First-principles data

[r²SCAN] Co2VSe4 (cobalt vanadium selenide) in C2/m: electron occupation of the 3d subshell per cobalt atom = 7.8, occupied Co 3d band center relative to the Fermi level = -1.93 eV, electron occupation of the 3d subshell per vanadium atom = 3.8, occupied V 3d band center relative to the Fermi level = -2.15 eV, electron occupation of the 4p subshell per selenium atom = 4.5, occupied Se 4p band center relative to the Fermi level = -4.06 eV
[r²SCAN] La2Ir7Al12 in P-6: electron occupation of the 3p subshell per aluminum atom = 2.1, occupied Al 3p band center relative to the Fermi level = -4.07 eV
[r²SCAN+U] Cu3MgFe4O12 (copper magnesium iron oxide) in Im-3: electron occupation of the 3d subshell per copper atom = 9.1, occupied Cu 3d band center relative to the Fermi level = -4.35 eV, electron occupation of the 3d subshell per iron atom = 5.6, occupied Fe 3d band center relative to the Fermi level = -6.01 eV, electron occupation of the 2p subshell per oxygen atom = 5.1, occupied O 2p band center relative to the Fermi level = -3.38 eV
[r²SCAN+rVV10] CsLiYBr5 in C2/c: electron occupation of the 5p subshell per cesium atom = 6.0, band center ε_5p − E_VBM of occupied Cs states = -6.12 eV, electron occupation of the 4d subshell per yttrium atom = 1.7, electron occupation of the 4p subshell per bromine atom = 5.5, band center ε_4p − E_VBM of occupied Br states = -1.01 eV